At the r²SCAN+rVV10 level, a-(TiO₂)₀.₈₅₁(Al₂O₃)₀.₁₄₉ (remark: a learned potential made the glass) shows a density of 3.804 g/cm³, a Young's modulus of 143.016 GPa, a mean coordination of the cations of 5.505, a mean bond length of 1.923 Å and a formation energy of -3.274 eV/atom.
At the r²SCAN level, V₃O (C2/m) (no spin) shows a density of 6.30 g/cm³, a cohesive energy of 5.33 eV/atom and a states at Fermi level of 0.425 per eV per atom.
At the r²SCAN level, LaIrO3 (Pnma) shows a density of 9.89 g/cm³, an energy above competing phases of 75 meV/atom and a cohesive energy of 6.15 eV/atom.
At the vdW-DF3-opt2 level, BiB4N4 (R-3m) shows a density of 4.06 g/cm³ and a states at Fermi level of 0.05 per eV per atom.